DFT results

r2SCAN run on La4N2S3 (C2/c) finished: root-mean-square displacement of lanthanum atoms along a at 298 K = 0.080 Å, square root of the b-axis mean-square displacement of La at 298 K = 0.078 Å, root mean square atomic displacement (La, ∥ c, 298 K) = 0.092 Å, root-mean-square displacement of nitrogen atoms along a at 298 K = 0.088 Å, square root of the b-axis mean-square displacement of N at 298 K = 0.086 Å, root mean square atomic displacement (N, ∥ c, 298 K) = 0.095 Å
r2SCAN run on SrPt(BO3)2 (R-3) finished: root mean square atomic displacement (Sr, ∥ c, 298 K) = 0.076 Å, rms displacement of Sr perpendicular to c at 298 K = 0.088 Å, root mean square atomic displacement (Pt, ∥ c, 298 K) = 0.069 Å, rms displacement of Pt perpendicular to c at 298 K = 0.054 Å, root mean square atomic displacement (B, ∥ c, 298 K) = 0.082 Å, rms displacement of B perpendicular to c at 298 K = 0.070 Å
r2SCAN+U run on MgFeCr4O8 (Cm) finished: root-mean-square displacement of chromium atoms along a at 298 K = 0.058 Å, square root of the b-axis mean-square displacement of Cr at 298 K = 0.058 Å, root mean square atomic displacement (Cr, ∥ c, 298 K) = 0.058 Å, root-mean-square displacement of oxygen atoms along a at 298 K = 0.067 Å, square root of the b-axis mean-square displacement of O at 298 K = 0.069 Å, root mean square atomic displacement (O, ∥ c, 298 K) = 0.068 Å
r2SCAN run on ZnIrAsO6 (P-31c) finished: root mean square atomic displacement (Zn, ∥ c, 298 K) = 0.087 Å, rms displacement of Zn perpendicular to c at 298 K = 0.083 Å, root mean square atomic displacement (Ir, ∥ c, 298 K) = 0.061 Å, rms displacement of Ir perpendicular to c at 298 K = 0.054 Å, root mean square atomic displacement (As, ∥ c, 298 K) = 0.076 Å, rms displacement of As perpendicular to c at 298 K = 0.059 Å
r2SCAN run on PrBi2O4Cl (P4/mmm) finished: root mean square atomic displacement (Pr, ∥ c, 298 K) = 0.094 Å, rms displacement of Pr perpendicular to c at 298 K = 0.070 Å, root mean square atomic displacement (Bi, ∥ c, 298 K) = 0.082 Å, rms displacement of Bi perpendicular to c at 298 K = 0.080 Å, root mean square atomic displacement (O, ∥ c, 298 K) = 0.100 Å, rms displacement of O perpendicular to c at 298 K = 0.082 Å
r2SCAN+U run on CaLaFeTiO6 (Pc) finished: root-mean-square displacement of oxygen atoms along a at 298 K = 0.079 Å, square root of the b-axis mean-square displacement of O at 298 K = 0.082 Å, root mean square atomic displacement (O, ∥ c, 298 K) = 0.081 Å
r2SCAN+U run on CrWO4 (Cmmm) finished: root-mean-square displacement of chromium atoms along a at 298 K = 0.054 Å, square root of the b-axis mean-square displacement of Cr at 298 K = 0.052 Å, root mean square atomic displacement (Cr, ∥ c, 298 K) = 0.051 Å, root-mean-square displacement of tungsten atoms along a at 298 K = 0.048 Å, square root of the b-axis mean-square displacement of W at 298 K = 0.052 Å, root mean square atomic displacement (W, ∥ c, 298 K) = 0.050 Å
r2SCAN+rVV10 run on CsSm2CuSe4 (Cmcm) finished: root-mean-square displacement of cesium atoms along a at 298 K = 0.111 Å, square root of the b-axis mean-square displacement of Cs at 298 K = 0.107 Å, root mean square atomic displacement (Cs, ∥ c, 298 K) = 0.130 Å, root-mean-square displacement of samarium atoms along a at 298 K = 0.089 Å, square root of the b-axis mean-square displacement of Sm at 298 K = 0.096 Å, root mean square atomic displacement (Sm, ∥ c, 298 K) = 0.096 Å
r2SCAN run on MgGaAlO4 (P4122) finished: root mean square atomic displacement (Mg, ∥ c, 298 K) = 0.064 Å, rms displacement of Mg perpendicular to c at 298 K = 0.064 Å, root mean square atomic displacement (Ga, ∥ c, 298 K) = 0.057 Å, rms displacement of Ga perpendicular to c at 298 K = 0.057 Å, root mean square atomic displacement (Al, ∥ c, 298 K) = 0.056 Å, rms displacement of Al perpendicular to c at 298 K = 0.056 Å
r2SCAN run on anhydrous calcium tartrate (C2221) finished: root-mean-square displacement of calcium atoms along a at 298 K = 0.095 Å, square root of the b-axis mean-square displacement of Ca at 298 K = 0.092 Å, root mean square atomic displacement (Ca, ∥ c, 298 K) = 0.103 Å, root-mean-square displacement of hydrogen atoms along a at 298 K = 0.159 Å, square root of the b-axis mean-square displacement of H at 298 K = 0.141 Å, root mean square atomic displacement (H, ∥ c, 298 K) = 0.175 Å
r2SCAN run on In4Sn3O12 (P1) finished: root-mean-square displacement of oxygen atoms along a at 298 K = 0.080 Å, square root of the b-axis mean-square displacement of O at 298 K = 0.084 Å, root mean square atomic displacement (O, ∥ c, 298 K) = 0.084 Å
r2SCAN run on LaCeN2 (R-3m) finished: root mean square atomic displacement (La, ∥ c, 298 K) = 0.071 Å, rms displacement of La perpendicular to c at 298 K = 0.070 Å, root mean square atomic displacement (Ce, ∥ c, 298 K) = 0.068 Å, rms displacement of Ce perpendicular to c at 298 K = 0.067 Å, root mean square atomic displacement (N, ∥ c, 298 K) = 0.094 Å, rms displacement of N perpendicular to c at 298 K = 0.096 Å
r2SCAN run on PdAs2O6 (P-31m) finished: root mean square atomic displacement (Pd, ∥ c, 298 K) = 0.064 Å, rms displacement of Pd perpendicular to c at 298 K = 0.062 Å, root mean square atomic displacement (As, ∥ c, 298 K) = 0.063 Å, rms displacement of As perpendicular to c at 298 K = 0.051 Å, root mean square atomic displacement (O, ∥ c, 298 K) = 0.074 Å, rms displacement of O perpendicular to c at 298 K = 0.067 Å
r2SCAN run on Ge2ON2 (Imm2) finished: root-mean-square displacement of nitrogen atoms along a at 298 K = 0.061 Å, square root of the b-axis mean-square displacement of N at 298 K = 0.093 Å, root mean square atomic displacement (N, ∥ c, 298 K) = 0.073 Å
r2SCAN+U run on MgZnNiTi3O9 (P3) finished: root mean square atomic displacement (Mg, ∥ c, 298 K) = 0.072 Å, rms displacement of Mg perpendicular to c at 298 K = 0.072 Å, root mean square atomic displacement (Zn, ∥ c, 298 K) = 0.082 Å, rms displacement of Zn perpendicular to c at 298 K = 0.075 Å, root mean square atomic displacement (Ni, ∥ c, 298 K) = 0.066 Å, rms displacement of Ni perpendicular to c at 298 K = 0.065 Å
r2SCAN+rVV10 run on sodium aluminum iodide (Pnma) finished: root-mean-square displacement of iodine atoms along a at 298 K = 0.194 Å, square root of the b-axis mean-square displacement of I at 298 K = 0.213 Å, root mean square atomic displacement (I, ∥ c, 298 K) = 0.193 Å